{"compound": "Hf2TaN4", "space_group": "Fd-3m", "method": "r2SCAN", "optical reflectivity R at 450 nm [%]": 21, "optical reflectivity R at 550 nm [%]": 14, "optical reflectivity R at 633 nm [%]": 9, "optical reflectivity R at 650 nm [%]": 10}